We ran DFT-r2SCAN on Ir5PtAl6 intermetallic [Cmmm, #65] and found that its unscreened plasma energy of the conduction electrons is 5.60 eV, its lowest principal unscreened plasma frequency is 4.30 eV, its lowest-energy plasmon is 20.91 eV, its Q_LSP (−ε′/ε″) at 633 nm is 0.17, its absorptance averaged over the solar spectrum in the opaque limit is 43 % and its VLT (10 nm film) is 40 %.

When the sodium barium phosphide Na4BaP2 [R-3m, #166] is calculated with DFT-r2SCAN, the conduction-band effective mass is 0.18 m0.

When Pd2MnAl intermetallic [P4/mmm, #123] is calculated with DFT-r2SCAN, the Mn quadrupolar coupling constant CQ (absolute value) is 16.4 MHz, the frequency of the uppermost Mn NQR line is 4.92 MHz, the Vzz at the Al nucleus is 0.74 ×10²¹ V/m², the Al-site field-gradient asymmetry parameter is 0.00, the Al quadrupolar coupling constant CQ (absolute value) is 2.62 MHz and the frequency of the uppermost Al NQR line is 0.786 MHz.

We ran DFT-r2SCAN on MnRuRhAl intermetallic [F-43m, #216] and found that its net magnetic moment μ is 0.00 μ_B/atom.

We ran DFT-r2SCAN on the strontium lanthanum copper oxide Sr3LaCu2O8 [Amm2, #38] and found that its elastic tensor component C11 is 220 GPa, its elastic tensor component C12 is 84.0 GPa, its elastic tensor component C13 is 90.2 GPa, its elastic tensor component C22 is 220 GPa, its elastic tensor component C23 is 90.9 GPa and its elastic tensor component C33 is 240 GPa.

When the rhodium vanadium telluride RhVTe2 [P-3m1, #164] is calculated with r2SCAN+rVV10, the formation energy from the elements is -0.38 eV atom⁻¹.

When the scandium tantalum sulfide ScTaS4 [P2/m, #10] (+2.4% biaxial strain in the (100) plane, other dimensions held) is calculated with DFT (LDA), the electronic DOS in a window of about ±0.2 eV centered on the Fermi energy is 0.109 states/eV per atom, the E_strained − E_unstrained is 11.59 meV per atom and the average in-plane stress (tensile positive) is 3.857 GPa.

When AgH3F4 [R-3c, #167] is calculated with DFT-r2SCAN, the occupation n_4d per Ag atom is 10, the occupied Ag 4d band center relative to the valence band maximum is -0.57 eV, the occupation n_1s per H atom is 0.3, the occupied H 1s band center relative to the valence band maximum is -7.84 eV, the occupation n_2p per F atom is 5.6 and the occupied F 2p band center relative to the valence band maximum is -4.42 eV.

When the titanium palladium oxide TiPd2O6 [P-31m, #162] (on the lattice of ZrPd2O6) is calculated with DFT-PBEsol (remark: without LO-TO splitting), the highest optical phonon frequency at Γ is 604 cm⁻¹.

We ran DFT-HSE06 on HgAs2O6 [P-31m, #162] and found that its computed bandgap is 2.64 eV.

We ran DFT-r2SCAN on La2Pt2Cu intermetallic [Immm, #71] and found that its wavelength of the reflectance dip is 480 nm and its R_min at the reflectivity dip is 43 %.

We ran DFT-PBEsol on the zirconium cobalt germanide ZrCoGe [P4/nmm, #129] and found that its elastic stiffness coefficient c33 is 295.4 GPa, its elastic stiffness coefficient c44 is 81.18 GPa, its Voigt-Reuss-Hill Poisson ratio ν_VRH is 0.271, its longitudinal wave speed cL in a polycrystal is 5.946 km s⁻¹, its transverse sound velocity vt of the polycrystalline aggregate is 3.334 km s⁻¹ and its θD from elastic constants is 445.1 K.

We ran DFT-r2SCAN on the (100) surface of B2 YCd [Pm-3m] (ending in Cd over Y) and found that its work function is 4.03 eV.

We ran r2SCAN with HSE06 band edges on the interface between TaPd3 and CdZnTe2(001) (remark: this method failed its lab check) and found that its Schottky barrier height for electrons is 0.89 eV and its Schottky barrier height for holes is 0.59 eV.

When Pa2SbN2 [I4/mmm, #139] is calculated with DFT-HSE06, the computed Eg (one spin channel) is 0.44 eV.

We ran DFT-r2SCAN on YScRuIn intermetallic [P4mm, #99] and found that its interband ε2 at 3 eV is 14 and its interband ε2 at 5 eV is 8.0.